First-principles data

BaSr12Ca3 in P4/mmm | DFT-r2SCAN | saturation magnetisation μ_0M_s 0.036 T | electron spin polarisation at ε_F -22 %